We ran r2SCAN on HfTiN2 in C2/m, No. 12 and found that its conventional cell volume is 170.3 Å³, its number of formula units Z is 4 and its volume per atom is 10.64 Å³.
When Hf2MoCN2 in P-3m1, No. 164 is calculated with r2SCAN, the conventional cell volume is 67.94 Å³ and the number of formula units Z is 1.
When SiGe3O8 in P-4m2 is calculated with PBEsol, the conventional cell volume (12 atoms) is 238.1 Å³.
We ran r2SCAN+rVV10 on TaNCl2 in P6_3/m, No. 176 and found that its conventional cell volume is 567.6 Å³ and its number of formula units Z is 6.
We ran PBEsol on LiVS2 in P-3m1, No. 164 and found that its conventional cell volume is 57.30 Å³, its number of formula units Z is 1 and its volume per atom is 14.32 Å³.
When Hf5MnSb2 in I4/mcm, No. 140 is calculated with r2SCAN, the conventional cell volume (Z = 4) is 661.8 Å³.
When Rb2BiPb3 in R-3m, No. 166 is calculated with revPBE, the conventional cell volume (hexagonal axes, Z = 3) is 724.5 Å³ and the volume per atom is 40.25 Å³.
When K2Ti(OH)6 in R-3, No. 148 is calculated with r2SCAN, the conventional cell volume (hexagonal axes, 45 atoms) is 442.8 Å³.
When ScAgZrS4 in Imma, No. 74 is calculated with r2SCAN, the conventional cell volume (28 atoms) is 618.7 Å³.
We ran PBE on LaCrGa in P2_1/c, No. 14 and found that its conventional cell volume (Z = 4) is 277.7 Å³.
When Y2ZnFe3 in R-3m, No. 166 is calculated with PBEsol, the conventional cell volume (hexagonal axes) is 282.6 Å³ and the number of atoms in the cell is 18.
When Zr6Ir16Si7 in Fm-3m, No. 225 is calculated with r2SCAN, the conventional cell volume is 1753 Å³, the number of atoms in the cell is 116 and the volume per atom is 15.11 Å³.
We ran PBEsol on Y2Pd2Ga in P4/mbm, No. 127 and found that its conventional cell volume is 203.9 Å³ and its number of formula units Z is 2.
When Sc2CrMoN5 in P2_1/m, No. 11 is calculated with r2SCAN, the conventional cell volume (Z = 4) is 415.8 Å³ and the volume per atom is 11.55 Å³.
When Ge5SnSiC5 in Pm, No. 6 is calculated with PBEsol, the conventional cell volume is 167.5 Å³ and the number of formula units Z is 1.
We ran r2SCAN on CeB2 in P6/mmm and found that its conventional cell volume (3 atoms) is 37.02 Å³.
When RbMgPuSe3 in Cmcm, No. 63 is calculated with r2SCAN+rVV10, the conventional cell volume (24 atoms) is 729.1 Å³.
We ran PET-MAD-S 1.6 (machine-learned potential) on SrMg2Al in P4/mmm, No. 123 and found that its conventional cell volume (Z = 1) is 106.3 Å³.
When InGaAl2Se6 in P-3m1, No. 164 is calculated with PBEsol, the conventional cell volume (10 atoms) is 234.8 Å³.
We ran r2SCAN on SrRhGa in P4/nmm, No. 129 and found that its conventional cell volume is 143.5 Å³ and its number of formula units Z is 2.
We ran PBEsol on CuInGa3 in P2_1/m, No. 11 and found that its conventional cell volume (Z = 2) is 175.7 Å³.
We ran LDA on Ga2Te4Se in C2/m, No. 12 and found that its conventional cell volume is 406.6 Å³, its number of atoms in the cell is 14 and its volume per atom is 29.04 Å³.
We ran SCAN+rVV10 on V6MoFe in Pm-3, No. 200 and found that its conventional cell volume is 104.2 Å³, its number of atoms in the cell is 8 and its volume per atom is 13.03 Å³.
When LaCuTe2 in P2_1/c, No. 14 is calculated with r2SCAN+rVV10, the conventional cell volume is 460.5 Å³ and the number of atoms in the cell is 16.
When PtO2 in Pnma, No. 62 is calculated with r2SCAN, the conventional cell volume is 135.5 Å³ and the number of atoms in the cell is 12.
We ran HSE03 on MoWPt8 in P4/m, No. 83 and found that its conventional cell volume is 150.6 Å³, its number of formula units Z is 1 and its volume per atom is 15.06 Å³.
When In2Ga2PSb3 in R3m is calculated with PBE, the conventional cell volume (hexagonal axes) is 740.3 Å³, the number of formula units Z is 3 and the volume per atom is 30.85 Å³.
We ran mBEEF on Mg2Pb4TeSSe4 in C2/m, No. 12 and found that its conventional cell volume is 644.2 Å³ and its number of formula units Z is 2.
When Ni2FeAl in I4/mmm, No. 139 is calculated with r2SCAN, the conventional cell volume (8 atoms) is 92.88 Å³.
We ran r2SCAN on Li2ScBe3Si3 in P-6m2, No. 187 and found that its conventional cell volume (9 atoms) is 120.4 Å³.
When Rb2CuI3 in Pnma, No. 62 is calculated with HSEsol, the conventional cell volume is 927.6 Å³ and the number of atoms in the cell is 24.
When CaCrO4 in I4_1/amd, No. 141 is calculated with HSE06, the conventional cell volume (Z = 4) is 329.8 Å³ and the volume per atom is 13.74 Å³.